Simulation summary

cubic Laves phase GdPt2 | r2SCAN+D4 | Gd spin magnetic moment ms 7.10 μB
CsGdZnTe3 (space group Cmcm, #63) | LDA | Gd spin magnetic moment ms 6.87 μB
GdScS3 (space group Pnma, #62) | BEEF-vdW | Gd spin magnetic moment ms 6.89 μB